{"formula": "Ag3MnCl7", "sg": "No. 8", "xc": "r2SCAN+U+rVV10", "ΔHf [eV atom⁻¹]": -0.76}
{"formula": "Zr2TiNi4As4", "sg": "Pm", "xc": "r2SCAN", "number of 4s electrons per arsenic atom in filled states": 1.6, "occupied As 4s band centre relative to EF [eV]": -12.20, "number of 4p electrons per arsenic atom in filled states": 3.8, "occupied As 4p band centre relative to EF [eV]": -4.41}
{"formula": "YGa7N8", "sg": "No. 8", "xc": "r2SCAN", "ρ [g/cc]": 5.89, "energy above the convex hull of competing phases [meV/atom]": 118, "cohesive energy Ec [eV atom⁻¹]": 4.59}
{"formula": "Cs3K3CoF8", "sg": "No. 12", "xc": "r2SCAN+U", "effective mass of electrons along the crystallographic a axis [m_0]": 0.59, "effective mass of electrons along the crystallographic b axis [m_0]": 0.60, "out-of-plane (⊥ ab) electron effective mass m* [m_0]": 0.89}
{"formula": "V6MnRh", "sg": "No. 38", "xc": "r2SCAN", "density of electronic states at εF [per eV per atom]": 0.56}
{"formula": "AgNpTiO6", "sg": "No. 163", "xc": "r2SCAN shifted to the HSE06 gap", "long-wavelength refractive index": 2.59, "electronic contribution to the dielectric constant": 6.71, "refractive index at a wavelength of 589 nm": 3.16, "optical anisotropy Δn in the long-wavelength limit": 0.299, "birefringence at 589 nm": 0.298, "direct-transition absorption onset at α = 1 × 10⁴ cm⁻¹ [eV]": 1.95}
{"formula": "YFeC2", "sg": "No. 38", "case": "double counting: fixed, bands: pbesol, kelvin: 600", "xc": "PBEsol+DMFT at 600 K with a fixed double counting", "relative DMFT spectral weight of the magnetic ions at the poorer gap edge (taken as 0 for no gap or a gap set by a wide band) [%]": 0.00}
{"formula": "La4N2Te3", "sg": "No. 62", "xc": "r2SCAN+rVV10", "elastic constant C11 [GPa]": 93.9, "elastic constant C12 [GPa]": 27.3, "elastic constant C13 [GPa]": 37.6, "elastic constant C22 [GPa]": 95.9, "elastic constant C23 [GPa]": 35.3, "elastic constant C33 [GPa]": 93.8}
{"formula": "TiZnIn2", "sg": "No. 123", "case": "with the lattice vectors of ScZnIn2", "xc": "r2SCAN+rVV10", "remark": "doubtful", "average vF [10⁵ m/s]": 5.694}
{"formula": "Ca3ThPu2N6", "sg": "C2/m", "xc": "r2SCAN", "thorium electric field gradient (Vzz) [×10²¹ V/m²]": 33.0, "asymmetry parameter of the electric field gradient at Th": 0.18, "Th quadrupolar coupling magnitude [MHz]": 2479, "highest nuclear quadrupole resonance frequency of thorium [MHz]": 739}
{"formula": "GdMn4Al8", "sg": "I4/mmm", "case": "(101) surface, ending in GdMn2Al2 over Al and, on the other side, ending in Al over Al and Mn2Al2", "xc": "r2SCAN", "γ_avg [J/m2]": 1.59, "mean tensile surface stress τ (in-plane average) [N/m]": 0.0}
{"formula": "Bi6GeTe10", "sg": "No. 166", "case": "V_{Te} defect, Wyck. 6c, x/a = 0, y/b = 0, z/c = 0.18", "xc": "HSE06", "remark": "further charges may be stable", "trap level Et − Ev (2+/0) [eV]": 0.31, "trap depth Ec − Et (2+/0) [eV]": 0.61, "trap level Et − Ev (0/2-) [eV]": 0.86, "trap depth Ec − Et (0/2-) [eV]": 0.06}